Simulation summary

Formula & Space group & Theory & Remark & Result \\
\hline
hexagonal Eu1 I3 & P6₃/m & MACE-MPA-0 (machine-learned potential) & doubtful: it relaxed to a cell whose proportions differ from the given one's by over 8% & unit cell volume 317.0 Å³; number of atoms in the cell 8; volume per atom 39.62 Å³ \\
antiperovskite Ca₃SnO & Pm3̄m & HSE06 hybrid DFT & - & volume of the conventional unit cell 112.5 Å³; number of formula units Z 1 \\
L12 TaIr₃ & Pm3̄m & rMS-RPBEl & - & volume of the unit cell 58.55 Å³; number of atoms in the cell 4 \\
monoclinic CaGa₂O₄ & - & r2SCAN meta-GGA & - & cell volume 740.3 Å³; number of formula units Z 8 \\
orthorhombic Si4 Ta1 Ti3 & Cmc2₁ & r2SCAN meta-GGA & - & cell volume V (Z = 4) 474.0 Å³ \\
rhombohedral Hf1 Y1 Zn17 & R3m & r2SCAN meta-GGA & - & unit cell volume (hexagonal axes) 854.4 Å³; number of atoms in the cell 57 \\
h-TiAl₂ & - & DFT (PBEsol) & - & cell volume V 186.9 Å³; number of atoms in the cell 12 \\
cubic C1 Mg1 Zr3 & Pm3̄m & WC & - & unit cell volume (Z = 1) 95.28 Å³; volume per atom 19.06 Å³ \\
monoclinic Pb1 Si5 & C2/m & r2SCAN meta-GGA & - & cell volume (24 atoms) 549.2 Å³; volume per atom 22.88 Å³ \\
monoclinic B1 Mn1 Si1 & P2₁/m & HISS & - & unit-cell volume (6 atoms) 57.40 Å³; volume per atom 9.567 Å³ \\
hexagonal C1 In1 Mo1 Ta1 & P6̄m2 & HSE03 & - & unit cell volume (Z = 2) 120.5 Å³; volume per atom 15.06 Å³ \\
hexagonal Ga2 Se1 Te1 & P6̄m2 & DFT-LDA & - & conventional cell volume 418.1 Å³; number of formula units Z 4 \\
Fe3Al2B & P4332 & DFT (PBE) & - & conventional cell volume (Z = 4) 266.9 Å³; volume per atom 11.12 Å³ \\
tetragonal Ir6 Sc1 V1 & P4/mmm & PET-OMat-S (machine-learned potential) & - & volume of the unit cell 117.8 Å³; number of atoms in the cell 8 \\
tetragonal C3 Ge1 Pb4 & I4̄2m & DFT (PBEsol) & - & cell volume V 338.8 Å³; number of atoms in the cell 16 \\
tetragonal Ni2 Rh1 V1 & P4/mmm & HSE06 hybrid DFT & - & unit cell volume (Z = 1) 46.62 Å³ \\